We ran r2SCAN meta-GGA on Ti3Co2NiSi3 (Cm) and found that its conventional cell volume (Z = 2) is 258.3 Å³. We ran DFT-LDA on LaScYSbO6 (R3) and found that its conventional cell volume (hexagonal axes) is 424.1 Å³ and its number of atoms in the cell is 30. We ran MACE-MPA-0 (machine-learned potential) on UPdGa (P-62m) and found that its conventional cell volume (Z = 3) is 175.8 Å³. We ran r2SCAN meta-GGA on La2Si3O9 (P63/m) and found that its conventional cell volume is 405.2 Å³, its number of formula units Z is 2 and its volume per atom is 14.47 Å³. We ran DFT (PBE) on YTe (F-43m) and found that its conventional cell volume is 323.6 Å³ and its number of formula units Z is 4. We ran MACE-MPA-0 (machine-learned potential) on Mg8S6TeSe (Pm) and found that its conventional cell volume (16 atoms) is 400.7 Å³. When CoAl6 (Cmcm) is calculated with r2SCAN meta-GGA, the conventional cell volume (28 atoms) is 410.2 Å³. When ordered Zr0.5Ti0.5Si2 (Pmmn) is calculated with PET-MAD-S 1.6 (machine-learned potential), the conventional cell volume (12 atoms) is 185.3 Å³. We ran DFT-LDA on B2 CoFe (Pm-3m) and found that its conventional cell volume is 21.24 Å³, its number of atoms in the cell is 2 and its volume per atom is 10.62 Å³. When Bi7MnGa16S32 (I4) is calculated with r2SCAN meta-GGA, the conventional cell volume is 2751 Å³ and the number of atoms in the cell is 112. When CsAgCmSe3 (Cmcm) is calculated with r²SCAN+rVV10, the conventional cell volume (24 atoms) is 724.6 Å³. When MnVReO7 (R3) is calculated with r²SCAN+U, the conventional cell volume (hexagonal axes, Z = 3) is 567.6 Å³. When Co4Rh5Be3 (P4/mmm) is calculated with DFT (PBEsol), the conventional cell volume is 132.8 Å³ and the number of formula units Z is 1. We ran r2SCAN meta-GGA on Mg5ZnIn4 (P4/mmm) and found that its conventional cell volume is 216.4 Å³, its number of formula units Z is 1 and its volume per atom is 21.64 Å³. We ran HSE06 hybrid DFT on famatinite-type Cu3AsSe4 and found that its conventional cell volume (Z = 2) is 346.3 Å³. When CoNi11O16 (P-4m2) is calculated with PBE+U, the conventional cell volume (28 atoms) is 282.5 Å³.